First-principles data

[HSE06 + SOC] rock-salt SnSe (space group Fm-3m), electrons: Seebeck coefficient at room temperature and a carrier concentration of 1e+18 cm⁻³ = -300 μV K⁻¹, Seebeck coefficient at room temperature and a carrier concentration of 1e+19 cm⁻³ = -259 μV K⁻¹, Seebeck coefficient at room temperature and a carrier concentration of 1e+20 cm⁻³ = -87 μV K⁻¹, Seebeck coefficient at room temperature and a carrier concentration of 1e+21 cm⁻³ = -25 μV K⁻¹
[r2SCAN] MgO (space group Fm-3m), Ti on Mg's site next to interstitial H: trap level Et − Ev (+3/+2) = 2.22 eV, trap level Et − Ev (+2/+1) = 2.48 eV, trap level Et − Ev (+1/0) = 3.51 eV, trap level Et − Ev (0/-1) = 4.89 eV
[r2SCAN] Pd4Pt2Au (space group C2/m, #12): net magnetic moment μ = 0.18 μB/atom
[r2SCAN] Ta2Pd9Au (space group P4/mmm, #123) (remark: metallic, and in good metals electrons carry most of the heat): Pugh's ratio B/G = 2.42, longitudinal elastic wave velocity (vl) = 4.78 km s⁻¹, shear sound velocity = 2.47 km s⁻¹, average acoustic velocity = 2.76 km s⁻¹, ΘD = 331 K, κ_min = 0.87 W/mK
[r2SCAN] Ag4Te3S8 (space group R-3m, #166): DOS-weighted average of E − EF over occupied S 3p states = -3.50 eV
[r2SCAN] Sr2Ni2Ag (space group Immm, #71): smallest nickel–nickel separation d_min = 2.43 Å, closest Ni–Ag contact distance = 2.69 Å, closest Sr–Ni contact distance = 3.12 Å
[PBEsol] Re3TiS4Te4 (space group R3m, #160): calculated band gap = 0.00 eV
[r²SCAN shifted to the HSE06 gap] RbAcSiO4 (space group P21/m): RI (long-wavelength limit) = 1.67, ε∞ = 2.79, n(589 nm) = 1.69, static electronic birefringence = 0.035, 589 nm birefringence = 0.036, V-number = 58
[r2SCAN] PdAu6Zn5 (space group Cmmm, #65): elastic stiffness constant C44 = 32.0 GPa, elastic stiffness constant C55 = 54.3 GPa, elastic stiffness constant C66 = 12.8 GPa
[r2SCAN] Cu2FeSiSe4 (space group I-42m, #121): maximum local spin magnetic moment μ_spin within a sphere = 3.28 μB
[r2SCAN] CaY4Al5 (space group P4/mmm): ωp = 3.42 eV, square root of the mean-square Fermi velocity = 5.15 ×10⁵ m/s, resistivity–mean free path product (ρλ) = 24.2 ×10⁻¹⁶ Ω m², lowest plasma frequency ωp = 2.61 eV, maximum plasma frequency = 3.76 eV, electrical resistivity times electron mean free path (ρ·λ) for transport along the best axis = 19.6 ×10⁻¹⁶ Ω m²
[r2SCAN] Ta5AlP2 (space group I4/mcm, #140): lightness (L*) = 79, colour parameter a* = -2, CIELAB b* = 5, C* (CIELAB color) = 5
[r²SCAN+rVV10] KZnAsTe3 (space group P21/m): Vzz at the K nucleus = -0.47 ×10²¹ V/m², K quadrupolar asymmetry parameter ηQ = 0.37, K quadrupolar coupling constant CQ (absolute value) = 0.691 MHz, highest K NQR frequency = 0.353 MHz, Vzz at the Zn nucleus = -1.02 ×10²¹ V/m², Zn quadrupolar asymmetry parameter ηQ = 0.44
[LDA+U] Li3WO3H3 (space group R3) (remark: doubtful): directional harmonic mean hole mass ⟨1/mh*⟩⁻¹ = 3.281 m_0
[r²SCAN+rVV10] C3Sb4 (space group C2/m, #12): heat of formation = 0.01 eV/atom
[PBE0] alpha-alumina (space group R-3c, #167), V_{O}–Ga_{Al}: metastable trap level Et − Ev (+2/+1) = 3.64 eV, metastable trap level Et − Ev (+1/0) = 3.58 eV
[r2SCAN] GdMoO5 (space group P21/c): calculated band gap = 2.61 eV
[r²SCAN+U] RbCe2Cl6 (space group C2/c, #15): saturation magnetization = 0.11 T
[r²SCAN + SOC] AgGaTeSe (space group Cc), electrons (remark: The undoped crystal's own electrons and holes change the coefficient by 10 μV/K or more up to 10¹⁸ per cm³ at 900 K, and the second set's often at heavier doping and lower temperature too. Those values hang on the gap, and on giving electrons and holes the same relaxation time. r2SCAN usually makes a gap too narrow. HSE06 gives these bands a gap of 1.20 eV): peak τ-scaled power factor σS²/τ at room temperature = 1.1 ×10¹⁰ W/(m K² s), peak τ-scaled power factor σS²/τ at 600 K = 3.1 ×10¹⁰ W/(m K² s), peak τ-scaled power factor σS²/τ at 900 K = 5.7 ×10¹⁰ W/(m K² s)
[HSE06] indium gallium zinc oxide (space group R3m, #160), Ta_{In} (remark: further charges may be stable): trap level Et − Ev (+2/+1) = 2.92 eV, trap depth Ec − Et (+2/+1) = 0.11 eV, trap level Et − Ev (+1/0) = 3.00 eV, trap depth Ec − Et (+1/0) = 0.03 eV
[SCAN0] MgTe2 (space group Pnnm): calculated min. direct gap = 2.339 eV
[HSE06] Ag2HgSiTe2Se2 (space group C2, #5): calculated band gap = 1.01 eV
[r2SCAN] Sc3Pt3Al8 (space group C2/m, #12): ε2^inter(0.5 eV) = 61, ε2^inter(0.75 eV) = 45, ε2^inter(1 eV) = 39, ε2^inter(1.25 eV) = 32, ε2^inter(1.5 eV) = 26, ε2^inter(2 eV) = 20
[r²SCAN+rVV10] Rb2KNaBr4 (space group P2/m): heat of formation = -1.91 eV/atom